Calculated properties

r2SCAN meta-GGA gives Ba4In2P (space group I4/mmm) a perceptual lightness L* of 66, an a* (CIELAB colour) of -4, a color parameter b* of 0.00 and a chroma (C*_ab) of 4.
r2SCAN meta-GGA gives AlNi4V (space group C2/m) a shear modulus μ of 80.8 GPa, an elastic modulus of 215 GPa, a Poisson ratio of 0.33, a theoretical density of 7.73 g/cm3, a hydrostatic bulk modulus of 210 GPa and a universal anisotropy factor A_U of 2.4.
HSE06 hybrid DFT predicts that Cl6CuFr2Sc (space group Fm-3m) has a computed E_gap of 3.8 eV.
r2SCAN meta-GGA gives GaPd3Sc4 (space group R-3m) a mean atomic volume of 18 Å3/atom.
r2SCAN meta-GGA gives GeRhV6 (space group Pm-3) a ΔH_f of -0.3 eV atom⁻¹.
HSE06 hybrid DFT gives Sr2GeSe4 (space group Ama2) (wavelength: 589) a real part of the complex refractive index at 589 nm from HSE06 bands of 2.46 and a HSE06 birefringence at 589 nm of 0.075.
r2SCAN meta-GGA gives Ag2Pd3Sn (space group C2/m) a shortest interatomic distance d_min of 2.762 angstrom.
HSE06 + SOC predicts that anti-NiAs-type niobium nitride has an intrinsic conductivity per unit relaxation time (σ/τ) at T = 300 K of 180 ×10¹⁸ per Ω m s, an intrinsic conductivity per unit relaxation time (σ/τ) at T = 600 K of 180 ×10¹⁸ per Ω m s and an intrinsic conductivity per unit relaxation time (σ/τ) at T = 900 K of 180 ×10¹⁸ per Ω m s.